Computed values

When AlIn$_{5}$N$_{6}$ (R3) is calculated with GGA-PBEsol, the volume of the conventional unit cell (hexagonal axes) is 522.7 Å³ and the number of formula units Z is 3.

When Mo4AlCrN6 (R3) is calculated with PET-OMat-S (machine-learned potential), the volume of the conventional unit cell (hexagonal axes, 36 atoms) is 345.4 Å³.

When LiZrAs (P4/nmm) is calculated with r²SCAN+D4, the volume of the conventional unit cell is 101.2 Å³ and the number of atoms in the cell is 6.

We ran r2SCAN meta-GGA on BeAl$_{2}$O$_{4}$ (beryllium aluminium oxide) (Pnma) and found that its volume of the conventional unit cell is 227.6 Å³ and its number of atoms in the cell is 28.

When PbBr$_{2}$ (plumbous bromide) (P3m1) is calculated with rVV10, the volume of the conventional unit cell is 319.2 Å³, the number of formula units Z is 3 and the volume per atom is 35.47 Å³.

We ran r²SCAN-L on HgMgSe$_{2}$ (Pmn2$_{1}$) and found that its volume of the conventional unit cell is 207.1 Å³ and its number of atoms in the cell is 8.

When ScHBr$_{2}$ (P6$_{3}$/mmc) is calculated with rVV10, the volume of the conventional unit cell (8 atoms) is 157.0 Å³.

We ran r2SCAN meta-GGA on NbPdAgO$_{4}$ (Cc) and found that its volume of the conventional unit cell (Z = 20) is 1733 Å³.

We ran GGA-PBEsol on Si$_{5}$C$_{3}$Ge$_{2}$ (P3m1) and found that its volume of the conventional unit cell (Z = 1) is 135.1 Å³.

We ran r2SCAN meta-GGA on In$_{5}$P$_{2}$As$_{2}$Sb (R3m) and found that its volume of the conventional unit cell (hexagonal axes, 30 atoms) is 858.8 Å³.

When Cs4As3Cl3 (Cm) is calculated with r2SCAN meta-GGA, the volume of the conventional unit cell is 844.5 Å³ and the number of formula units Z is 2.

When CrXeF$_{6}$ (P2$_{1}$/c) is calculated with r²SCAN+U+rVV10, the volume of the conventional unit cell (32 atoms) is 521.3 Å³ and the volume per atom is 16.29 Å³.

We ran GGA-PBEsol on AgHg2BS4 (I-4) and found that its volume of the conventional unit cell (16 atoms) is 323.6 Å³ and its volume per atom is 20.22 Å³.

We ran HSE06 hybrid DFT on Ge$_{3}$Se (Cmcm) and found that its volume of the conventional unit cell is 326.3 Å³ and its number of formula units Z is 4.

When InS (indium(II) sulfide) (P6$_{3}$/mmc) is calculated with r²SCAN+rVV10, the volume of the conventional unit cell (8 atoms) is 211.4 Å³ and the volume per atom is 26.43 Å³.

When Li$_{2}$CsSeCl (I4mm) is calculated with SCAN+rVV10, the volume of the conventional unit cell (Z = 2) is 250.8 Å³.

When CaLi$_{2}$SiTe$_{4}$ (I$\bar{4}$2m) is calculated with r2SCAN meta-GGA, the volume of the conventional unit cell is 465.9 Å³ and the number of atoms in the cell is 16.

We ran PBE+D3(BJ) on ZnGeN2 (P-6m2) and found that its volume of the conventional unit cell is 51.80 Å³ and its number of formula units Z is 1.

When SnCoCl$_{6}$ (R3) is calculated with rev-vdW-DF2, the volume of the conventional unit cell (hexagonal axes) is 575.7 Å³ and the number of atoms in the cell is 24.

When PbTl$_{2}$Ca$_{7}$N$_{2}$ (Cmmm) is calculated with r2SCAN meta-GGA, the volume of the conventional unit cell (Z = 2) is 587.0 Å³.

We ran GGA-PBE on CsBaBi (P4/nmm) and found that its volume of the conventional unit cell (6 atoms) is 338.9 Å³ and its volume per atom is 56.49 Å³.

We ran MACE-MPA-0 (machine-learned potential) on NiCoB (Ima2) and found that its volume of the conventional unit cell is 104.7 Å³ and its number of formula units Z is 4.

When Al$_{3}$Ga$_{2}$Sb$_{2}$P$_{3}$ (Cm) is calculated with GGA-PBEsol, the volume of the conventional unit cell (20 atoms) is 467.5 Å³ and the volume per atom is 23.38 Å³.

When NiRuAl2 (Fm-3m) is calculated with WC, the volume of the conventional unit cell (Z = 4) is 201.6 Å³.

We ran DFT-LDA on PtTiS$_{2}$Se$_{2}$ (P$\bar{3}$m1) and found that its volume of the conventional unit cell (Z = 1) is 113.9 Å³.

We ran GGA-PBEsol on Cu$_{5}$NiPt$_{4}$ (C2/m) and found that its volume of the conventional unit cell (Z = 2) is 256.7 Å³.

When Zr3N4 (Pnma) is calculated with r2SCAN meta-GGA, the volume of the conventional unit cell (Z = 4) is 330.7 Å³.

When WAs$_{2}$ (tungsten diarsenide) (C2/m) is calculated with PET-MAD-S 1.6 (machine-learned potential), the volume of the conventional unit cell is 205.7 Å³ and the number of formula units Z is 4.

We ran r2SCAN meta-GGA on Hf$_{4}$Te$_{3}$Se (C2) and found that its volume of the conventional unit cell is 358.6 Å³ and its number of formula units Z is 2.

We ran r2SCAN meta-GGA on TlReO4 (I41/a) and found that its volume of the conventional unit cell is 438.0 Å³ and its number of atoms in the cell is 24.

When SrRbCl3 (No. 140) is calculated with r²SCAN+rVV10, the volume of the conventional unit cell is 663.8 Å³ and the number of formula units Z is 4.

When Co$_{5}$Mg$_{2}$B$_{4}$ (Fmmm) is calculated with r2SCAN meta-GGA, the volume of the conventional unit cell is 447.5 Å³ and the number of formula units Z is 4.